Calculated properties

Q: What does r²SCAN+U give for Cs2Cu3TiF12 in R-3m?
A: The total magnetic moment is 0.00 μB/formula unit.

Task: estimate the GGA-PBE result for TlHgOF3 in P4/nmm.
Answer: total magnetization per formula unit 0.00 μ_B